Simulation summary

1. ZnTe (F-43m), carriers: holes: PBEsol, with HSE06's band energies μh (best axis, full matrix elements) 170 cm²/(V s), weighted hole mobility μ(m*_DOS/me)^(3/2) 100 cm²/(V s), momentum relaxation time τm for holes 45 fs, p-type Seebeck coefficient magnitude predicted by that model for 10¹⁸ carriers/cm³ 420 μV K⁻¹, acoustic-phonon share of the inverse hole mobility 1/μh (nearest 5%) 10 %, hole density-of-states effective mass (HSE06 bands) 0.71 m_e